According to r2SCAN+rVV10 shifted to the HSE06 gap, C₁₄H₁₇ClN₂OS₂ (P1̄) has an onset of direct absorption at 1 per μm of 4.06 eV, a calculated onset above band gap of 0.06 eV, an onset of direct absorption at 10 per μm of 4.53 eV, a direct absorption at 589 nm of 0.00 per μm and an efficiency of an ideal solar cell 0.5 μm thick by direct absorption of 0.0 %.
According to r2SCAN+rVV10 shifted to the HSE06 gap, rubidium lanthanum selenide (RbLaSe₂) (R3̄m) has an onset of direct absorption at 1 per μm of 3.38 eV, a calculated onset above band gap of 0.38 eV, an onset of direct absorption at 10 per μm of 3.48 eV, a direct absorption at 589 nm of 0.00 per μm and an efficiency of an ideal solar cell 0.5 μm thick by direct absorption of 1.5 %.
At the r2SCAN+U+rVV10 shifted to the HSE06 gap level, chromium tin fluoride (CrSn₂F₆) (C2/c) shows an onset of direct absorption at 1 per μm of 3.21 eV, a calculated onset above band gap of 0.06 eV, an onset of direct absorption at 10 per μm of 5.14 eV, a direct absorption at 589 nm of 0.00 per μm and an efficiency of an ideal solar cell 0.5 μm thick by direct absorption of 2.3 %.
According to r2SCAN+U shifted to the HSE06 gap, Sr3Sn2VO9 (C2/m) has an onset of direct absorption at 1 per μm of 4.40 eV, a calculated onset above band gap of 1.39 eV, an onset of direct absorption at 10 per μm of 4.73 eV, a direct absorption at 589 nm of 0.00 per μm and an efficiency of an ideal solar cell 0.5 μm thick by direct absorption of 0.4 %.
According to r2SCAN shifted to the HSE06 gap, MgTeO₄ (P2₁/c) has an onset of direct absorption at 1 per μm of 3.67 eV, a calculated onset above band gap of 0.37 eV, an onset of direct absorption at 10 per μm of 5.01 eV, a direct absorption at 589 nm of 0.00 per μm and an efficiency of an ideal solar cell 0.5 μm thick by direct absorption of 0.6 %.
According to r2SCAN+rVV10 shifted to the HSE06 gap, francium silver sulfide (FrAgS) (Cmcm) has an onset of direct absorption at 1 per μm of 3.49 eV, a calculated onset above band gap of 0.76 eV, an onset of direct absorption at 10 per μm of 3.90 eV, a direct absorption at 589 nm of 0.00 per μm and an efficiency of an ideal solar cell 0.5 μm thick by direct absorption of 1.3 %.
At the r2SCAN shifted to the HSE06 gap level, rubidium zinc hydride (Rb₄ZnH₆) (Cm) shows an onset of direct absorption at 1 per μm of 4.20 eV, a calculated onset above band gap of 0.09 eV, an onset of direct absorption at 10 per μm of 4.37 eV, a direct absorption at 589 nm of 0.00 per μm and an efficiency of an ideal solar cell 0.5 μm thick by direct absorption of 0.0 %.
According to r2SCAN shifted to the HSE06 gap, potassium barium plutonium oxide (KBaPuO₄) (I4mm) has an onset of direct absorption at 1 per μm of 3.18 eV, a calculated onset above band gap of 0.45 eV, an onset of direct absorption at 10 per μm of 3.64 eV, a direct absorption at 589 nm of 0.00 per μm and an efficiency of an ideal solar cell 0.5 μm thick by direct absorption of 1.9 %.
According to r2SCAN+U shifted to the HSE06 gap, delafossite AgCoO₂ (R3̄m) has an onset of direct absorption at 1 per μm of 3.53 eV, a calculated onset above band gap of 0.79 eV, an onset of direct absorption at 10 per μm of 3.64 eV, a direct absorption at 589 nm of 0.00 per μm and an efficiency of an ideal solar cell 0.5 μm thick by direct absorption of 0.8 %.
At the r2SCAN+rVV10 shifted to the HSE06 gap level, Na₅AsS₄Cl₂ (Amm2) shows an onset of direct absorption at 1 per μm of 3.73 eV, a calculated onset above band gap of 0.51 eV, an onset of direct absorption at 10 per μm of 4.34 eV, a direct absorption at 589 nm of 0.00 per μm and an efficiency of an ideal solar cell 0.5 μm thick by direct absorption of 0.8 %.
At the r2SCAN shifted to the HSE06 gap + spin-orbit coupling level, BiGaO3 (P4mm) shows an onset of direct absorption at 1 per μm of 3.42 eV, a calculated onset above band gap of 0.76 eV, an onset of direct absorption at 10 per μm of 4.09 eV, a direct absorption at 589 nm of 0.00 per μm and an efficiency of an ideal solar cell 0.5 μm thick by direct absorption of 1.1 %.
According to r2SCAN+rVV10 shifted to the HSE06 gap, C₅H₃Cl₂HgI₂N (C2/c) has an onset of direct absorption at 1 per μm of 3.62 eV, a calculated onset above band gap of 0.48 eV, an onset of direct absorption at 10 per μm of 3.96 eV, a direct absorption at 589 nm of 0.00 per μm and an efficiency of an ideal solar cell 0.5 μm thick by direct absorption of 0.8 %.